First-principles data

Calculations on Zn3AsBrCl2 in Pm with DFT-r2SCAN yield a unit-cell volume (7 atoms) of 178.9 Å³ and a volume per atom of 25.55 Å³.
Calculations on BaRh2Ga2 in I4/mmm with DFT-r2SCAN yield a unit-cell volume (Z = 2) of 202.6 Å³.
With optPBE-vdW, we obtain for monoclinic Pt4Pd4MgCd in C2/m a unit-cell volume (20 atoms) of 322.2 Å³ and a volume per atom of 16.11 Å³.
Calculations on tetragonal CaSnTi2O6 in P4/mmm with revPBE yield a unit-cell volume of 122.3 Å³ and a number of formula units Z of 1.
With DFT-PBEsol, we obtain for monoclinic InGa2AlAs4 in Cm a unit-cell volume of 385.1 Å³ and a number of atoms in the cell of 16.
Calculations on purple plague (AuAl2) in Fm-3m with DFT-PBE yield a unit-cell volume (12 atoms) of 226.2 Å³.
With DFT-PBE, we obtain for MnFeNi2 in Pmmm a unit-cell volume (4 atoms) of 47.35 Å³.
Calculations on monoclinic Ca3Ga2N4 in C2/c with DFT-PBE yield a unit-cell volume of 503.6 Å³ and a number of formula units Z of 4.
With DFT-PBEsol, we obtain for hexagonal PtNiGe in P6_3/mmc a unit-cell volume of 81.28 Å³, a number of formula units Z of 2 and a volume per atom of 13.55 Å³.
Calculations on ZnCd4Se5 in I-4 with PET-MAD-S 1.6 (machine-learned potential) yield a unit-cell volume of 549.6 Å³ and a number of formula units Z of 2.
Calculations on tetragonal Zr4Mo in I4/m with DFT-r2SCAN yield a unit-cell volume of 215.2 Å³ and a number of formula units Z of 2.
With DFT-PBEsol, we obtain for tetragonal Au4NBr in I-4m2 a unit-cell volume of 220.2 Å³, a number of atoms in the cell of 12 and a volume per atom of 18.35 Å³.
With DFT-PBEsol, we obtain for monoclinic NaAuH2S2 in Pm a unit-cell volume (Z = 1) of 100.3 Å³.
With DFT (LDA), we obtain for hexagonal ScTlS2 in P6_3/mmc a unit-cell volume (Z = 2) of 170.5 Å³.
Calculations on KSeBiS in Cm with PBE0 (remark: doubtful: this method may have relaxed the cell to another structure than the given one) yield a unit-cell volume of 269.6 Å³ and a number of formula units Z of 2.
Calculations on tetragonal Pt2Ge in I4/mmm with DFT-r2SCAN yield a unit-cell volume of 99.72 Å³ and a number of atoms in the cell of 6.
With DFT-PBEsol, we obtain for K2CdBr2Cl2 in C2/m a unit-cell volume (14 atoms) of 417.4 Å³.
Calculations on LaMg5Ga2 in Immm with DFT-r2SCAN yield a unit-cell volume of 366.9 Å³, a number of atoms in the cell of 16 and a volume per atom of 22.93 Å³.
Calculations on MgLa2ZrO6 in C2/m with DFT-PBEsol yield a unit-cell volume of 260.6 Å³ and a number of atoms in the cell of 20.
With DFT-PBE, we obtain for monoclinic GaAl2BN4 in Pm a unit-cell volume of 77.12 Å³, a number of formula units Z of 1 and a volume per atom of 9.640 Å³.
With DFT-r2SCAN, we obtain for GdCr2GaGe in I4mm a unit-cell volume of 186.2 Å³ and a number of formula units Z of 2.
With DFT-PBEsol, we obtain for monoclinic Cs2Cu6S2TeSe in Cm a unit-cell volume of 685.4 Å³ and a number of formula units Z of 2.
Calculations on Hf2TiN2 in R-3m with DFT-r2SCAN yield a unit-cell volume (hexagonal axes) of 194.7 Å³, a number of formula units Z of 3 and a volume per atom of 12.98 Å³.
Calculations on rhombohedral RbN3 in R-3m with SG4 yield a unit-cell volume (hexagonal axes, 12 atoms) of 286.9 Å³.